orthorhombic SiC(610) [Pbca, orthorhombic], slab: large | the study of adsorption in HSE06 (starting from r²SCAN's structures) | HSE06 adsorption energy of H -0.96 eV
orthorhombic GaNb$_3$Si(131) [Cmmm, orthorhombic] | the study of adsorption in HSE06 (starting from r²SCAN's structures) | HSE06 adsorption energy of H -1.374 eV
tetragonal NiTiY(001) [P4/nmm, tetragonal] | the study of adsorption in HSE06 (starting from r²SCAN's structures) | HSE06 adsorption energy of H -0.912 eV
hexagonal AuKTe(11$\bar{2}$4) [P6$_3$/mmc, hexagonal] | the study of adsorption in HSE06 (starting from r²SCAN's structures) (remark: at this coverage) | HSE06 adsorption energy of H 0.80 eV